{"formula": "FeSiF6", "sg": "C2", "xc": "r²SCAN+U", "unit cell volume (Z = 2) [Å³]": 173.8}